CaMgTl2 (space group Fm-3m)
functional: PBEsol
cell volume per atom: 25.3 Å3/atom

Hg4STe2Se (space group Cm)
functional: PBEsol
cell volume per atom: 30.7 Å3/atom

Bi2Zn2Mn3In4Te7Se (space group Pmm2)
functional: r²SCAN+rVV10
cell volume per atom: 32.7 Å3/atom

K4SnGeSe2Te2 (space group Pm)
functional: PBEsol
cell volume per atom: 36.6 Å3/atom

CeI2Br6 (space group C2/c)
functional: r²SCAN+rVV10
cell volume per atom: 38.5 Å3/atom

LiSc3O3N (space group Pm-3m)
functional: r2SCAN
cell volume per atom: 10.5 Å3/atom

Zr8FeRh3 (space group C222)
functional: r2SCAN
cell volume per atom: 19.7 Å3/atom

ScZr2Bi (space group P4/mmm)
functional: r²SCAN+rVV10
cell volume per atom: 22.7 Å3/atom